Simulation summary

Compound & Symmetry & Functional & Result \\
\hline
Cs2NaGaP2 & Ibam & rev-vdW-DF2 & cell volume V 693.4 Å³; number of atoms in the cell 24 \\
tetragonal lead(II) titanate & - & rMS-RPBEl & cell volume V (Z = 1) 70.14 Å³ \\
manganese(II) niobate & No. 136 & DFT-r2SCAN & cell volume V (18 atoms) 210.4 Å³; volume per atom 11.69 Å³ \\
In₃Al₂As₃Sb₂ & No. 160 & PET-OMat-S+D3(BJ) (machine-learned potential) & cell volume V (hexagonal axes) 860.5 Å³; number of formula units Z 3 \\
calcium hafnium oxide & No. 74 & DFT-PBEsol & cell volume V 253.3 Å³; number of atoms in the cell 20 \\
ScAl₄P₅ & No. 82 & GFN1-xTB (tight binding) & cell volume V 428.0 Å³; number of atoms in the cell 20; volume per atom 21.40 Å³ \\
Ta₃NbC & No. 12 & DFT-r2SCAN & cell volume V 312.2 Å³; number of atoms in the cell 20 \\
B3 aluminum monophosphide & - & MACE-MPA-0+D3(BJ) (machine-learned potential) & cell volume V 161.0 Å³; number of formula units Z 4; volume per atom 20.13 Å³ \\
ZrSi2 & Cmcm & PET-OMat-S (machine-learned potential) & cell volume V (Z = 4) 202.1 Å³ \\
lithium indate & No. 141 & DFT-r2SCAN & cell volume V 174.4 Å³; number of formula units Z 4 \\
Cd₄SSe₂Te & No. 115 & DFT-HSE06 & cell volume V 236.3 Å³; number of formula units Z 1; volume per atom 29.54 Å³ \\
InGaAlSb₃ & No. 156 & PBEsol+D3 & cell volume V 361.9 Å³; number of atoms in the cell 12 \\